Computed values

Compound	Symmetry	Theory	Remark	Result
B2 lead selenide	-	GFN1-xTB (tight binding)	-	cell volume V (Z = 1) 45.39 Å³
thallium(I) orthovanadate	#217	r2SCAN+rVV10	-	unit cell volume 296.6 Å³; number of formula units Z 2
Ta2VCo3	P63/mmc	r2SCAN	-	volume of the unit cell 155.2 Å³; number of formula units Z 2; volume per atom 12.93 Å³
B₃AsSb₂	#156	PBEsol	-	volume of the unit cell (Z = 2) 196.4 Å³; volume per atom 16.36 Å³
Sc₈AlInBi₂N₄	#44	PBEsol	-	volume of the conventional unit cell (32 atoms) 536.9 Å³; volume per atom 16.78 Å³
AgCdGaTe₃	#122	r2SCAN	-	volume of the conventional unit cell 1545 Å³; number of atoms in the cell 48; volume per atom 32.18 Å³
Ge₄C	#160	HSE06	-	cell volume (hexagonal axes) 551.0 Å³; number of atoms in the cell 30
Zr4FeNi	I422	PBEsol	-	conventional cell volume (Z = 2) 213.4 Å³
In₃GaTe₄	#156	PET-OMAD-S+D3(BJ) (machine-learned potential)	-	conventional cell volume (8 atoms) 250.9 Å³
MgZn3Y2Si4	Fmmm	PBEsol	-	volume of the conventional unit cell 703.2 Å³; number of formula units Z 4
Cs₃MoO₃H₃	#146	MACE-MPA-0 (machine-learned potential)	-	volume of the unit cell (hexagonal axes) 641.8 Å³; number of formula units Z 3
Ca₁₆Y₃₁CoO₆₄	#166	r2SCAN	-	volume of the unit cell (hexagonal axes) 5245 Å³; number of formula units Z 3; volume per atom 15.61 Å³
WMoGe₂Si₂	#99	PBEsol	-	unit cell volume 84.47 Å³; number of atoms in the cell 6; volume per atom 14.08 Å³
Mg₃Pt₆CoNi₂	#12	r2SCAN+rVV10	-	unit cell volume 337.0 Å³; number of formula units Z 2
Cd₄ZrSc₃Bi₄	#121	BEEF-vdW	-	conventional cell volume 655.4 Å³; number of atoms in the cell 24; volume per atom 27.31 Å³
GdFe3CoB	P6/mmm	r2SCAN	-	unit cell volume 158.4 Å³; number of atoms in the cell 12
FeCu₂Ga₄	#139	HSE06	doubtful: a missing or small moment may come from starting with too little spin, or none	unit cell volume (Z = 2) 197.4 Å³
PtTi	#198	PBEsol	-	cell volume V 125.7 Å³; number of formula units Z 4
Hg₂SSe	#156	PBEsol	-	conventional cell volume 218.5 Å³; number of atoms in the cell 8
BST50	#123	PET-OMat-S (machine-learned potential)	doubtful: the cells may differ in a second way, such as a distortion that only some of them made, so their differences needn't come from the stated change	unit cell volume 126.9 Å³; number of atoms in the cell 10
InGaPAs	#156	PBEsol	-	cell volume 96.04 Å³; number of formula units Z 1; volume per atom 24.01 Å³
GdNbVN₄	#38	r2SCAN	-	unit-cell volume (28 atoms) 311.4 Å³; volume per atom 11.12 Å³
Na₂ZnSiSe₄	#82	PBEsol	-	conventional cell volume (Z = 2) 402.0 Å³
K₂Li₃InS₄	#93	PBEsol	-	cell volume V (Z = 8) 1739 Å³; volume per atom 21.74 Å³